{"compound": "tetragonal ScKRb2F6", "method": "DFT-r2SCAN", "E_form [eV atom⁻¹]": -3.57}
{"compound": "orthorhombic AlScY", "space_group": "Cmcm, No. 63", "method": "DFT-r2SCAN", "elastic constant C44 [GPa]": 23.3, "elastic constant C55 [GPa]": 66.9, "elastic constant C66 [GPa]": 62.7}
{"compound": "trigonal Ga2Ni3Fe", "space_group": "P-3m1, No. 164", "method": "DFT-r2SCAN", "Fe 3d orbital occupancy per atom": 6.6, "occupied Fe 3d band centre relative to EF [eV]": -3.48, "Ni 3d orbital occupancy per atom": 8.9, "occupied Ni 3d band centre relative to EF [eV]": -2.22, "Ga 4s orbital occupancy per atom": 1.2, "occupied Ga 4s band centre relative to EF [eV]": -7.74}
{"compound": "orthorhombic Cu2O5P", "space_group": "Pnnm, No. 58", "method": "DFT-r2SCAN", "minimum P–O interatomic distance [Å]": 1.52, "minimum Cu–O interatomic distance [Å]": 1.83}
{"compound": "rhombohedral Pt2RhGe3", "space_group": "R-3c, No. 167", "method": "DFT-r2SCAN", "real part of the relative permittivity at 633 nm": -7.6, "imaginary part of the dielectric function at 633 nm": 14}
{"compound": "pyrite CoS2(100) on rhombohedral NaInS2(10-14)", "method": "r²SCAN+rVV10", "d_min (film–substrate) [Å]": 2.75, "interface dipole barrier [eV]": 0.218}
{"compound": "Rh2AgZn9", "space_group": "P4/mmm", "method": "DFT-r2SCAN", "resistivity–mean free path product along the worst axis [×10⁻¹⁶ Ω m²]": 20.2}
{"compound": "monoclinic PtY4Te2S", "space_group": "P2/m, No. 10", "method": "r²SCAN+rVV10", "average Bader charge of Y [e]": 1.74, "average Bader charge of Pt [e]": -2.49, "average Bader charge of Te [e]": -1.42, "average Bader charge of S [e]": -1.64}
{"compound": "trigonal Mg3Nb6O11(11-20) on monoclinic HfSe3(001)", "method": "r²SCAN+rVV10 with HSE06 band edges", "valence-band edge of Mg3Nb6O11 above that of HfSe3 [eV]": 0.38, "conduction-band edge of Mg3Nb6O11 above that of HfSe3 [eV]": 0.74}
{"compound": "rhombohedral Sn2Eu3Se2Te3", "space_group": "R3m, No. 160", "method": "DFT-HSE06", "highest spin moment of any atom [μB]": 6.947}
{"compound": "rhombohedral CsCrC2O6", "space_group": "R-3, No. 148", "method": "DFT-HSE06", "calculated energy band gap [eV]": 4.66}
{"compound": "tetragonal WCu2Se4", "space_group": "I-42m, No. 121", "method": "r²SCAN+rVV10", "elastic shear modulus [GPa]": 19.5, "E [GPa]": 47.9, "Poisson ratio (ν)": 0.23, "calculated density [g/cc]": 6.33, "bulk modulus −V(∂P/∂V) [GPa]": 25.0, "AU": 1.8}